Calculated properties

Formula & Space group & Case & Theory & Remark & Result & measured \\
\hline
hexagonal NbFe₆Ge₆ & No. 191 & - & DFT-r2SCAN & - & shortest Fe–Ge bond length 2.49 Å; shortest Nb–Ge bond length 2.70 Å & - \\
monoclinic Tl₃NpPu₂Te₆ & No. 12 & - & r2SCAN+rVV10 & - & me* (11° from [10−1]) 9.0 m_0; electron effective mass me* along the b direction 12 m_0; me* (6° from [101]) 25 m_0 & - \\
F-43m AlAs(110) on Pnma SnSe(100) & - & - & r2SCAN+rVV10 with HSE06 band edges & - & band offset VBM(film) − VBM(substrate) -0.457 eV; band offset CBM(film) − CBM(substrate) 0.540 eV & - \\
monoclinic Rb₂Zn₂SnTe₄ & No. 12 & - & r2SCAN + SOC & - & energy separation of the spin-split valence bands 0.00 meV; valence-band linear Rashba/Dresselhaus spin-splitting coefficient 0.00 eV Å; CB spin splitting 0.00 meV; conduction-band spin-splitting coefficient α 0.00 eV Å & - \\
tetragonal Y₂Ni₃PdGe₄ & No. 115 & - & DFT-r2SCAN & - & plasma frequency 4.8 eV; root mean square electron velocity on the Fermi surface 0.52 ×10⁶ m/s; spin-summed Fermi-level DOS 0.53 per eV per atom; dimensionless electron–phonon coupling (EPC) strength λ 0.44; electron–phonon transport coupling constant λtr 0.47; phonon energy at which the cumulative transport electron-phonon coupling reaches half its total 15 meV & - \\
C3H10CaCl2N2O4 & P-1 & electrons & r2SCAN + SOC & The electrons are so heavy that they may hop rather than move in bands, which the calculation assumes & maximum power factor per unit relaxation time (PF/τ) at 300 K 4.2 ×10¹⁰ W/(m K² s); maximum power factor per unit relaxation time (PF/τ) at 600 K 5.3 ×10¹⁰ W/(m K² s); maximum power factor per unit relaxation time (PF/τ) at 900 K 6.0 ×10¹⁰ W/(m K² s) & - \\
Ta6W5Co & Immm & - & r2SCAN+rVV10 & - & N(E) within ~0.4 eV of EF 0.595 states/eV per atom & - \\
orthorhombic Na₃BaSr₂Sb₃ & No. 38 & - & r2SCAN+rVV10 shifted to the HSE06 gap & - & refractive index n along [100] at λ = 589 nm 3.55; real part of the refractive index for E ∥ b at 589 nm 3.76; refractive index for 589 nm light polarised parallel to the c-axis 3.73 & - \\
triclinic Cs₃MnO₃ & No. 2 & - & r2SCAN shifted to the HSE06 gap & - & direct absorption onset at α = 1 μm⁻¹ 3.26 eV; calculated onset–gap separation (E_onset − E_gap) 0.13 eV; direct absorption onset at α = 10 μm⁻¹ 4.26 eV; absorption coefficient at 589 nm from direct transitions 0.00 per μm; ideal PCE at 0.5 μm absorber thickness (direct transitions only) 2.3 % & - \\
orthorhombic Au₃AsSe₄ & No. 31 & - & DFT-HSE06 & - & calculated Eg (direct) 0.37 eV; calculated band gap with SOC 0.26 eV & - \\
C15 YAl₂ & - & - & r2SCAN+rVV10 & - & incompressibility 87 GPa & bulk modulus 80 GPa \\
orthorhombic Nb₂PS₁₀ & No. 18 & (001) surface, terminated by S over 2 S, from the bulk band edges & r2SCAN+rVV10 & - & surface ionization energy 5.4 eV & - \\